First-principles data

compound  symmetry  system  method  result
stannite Cu2HgGeTe4  -  -  DFT-HSE06  computed widest band gap in the vicinity of the Fermi level 0.487 eV; computed highest occupied to lowest unoccupied eigenvalue gap 0.487 eV
In4ClI3  Cmmm  Zn substituting for In (next to 1 Cl and 5 I), 1 in 16  DFT-r2SCAN  total spin magnetic moment of the cell 1 μ_B; largest on-site spin moment 0.389 μ_B